DFT results

PBEsol run on Mg2HgZn2Te5 [R3m] finished: cell volume V (hexagonal axes, 30 atoms) = 940.9 Å³
r2SCAN+rVV10 run on V3F7 [C2/c] finished: unit cell volume (40 atoms) = 478.0 Å³, volume per atom = 11.95 Å³